Calculated properties

compound	space group	functional	volume of the unit cell (Z = 2) [Å³]	volume per atom [Å³]
HfSnS4	Cm	r2SCAN+D3(BJ)	273.9	22.83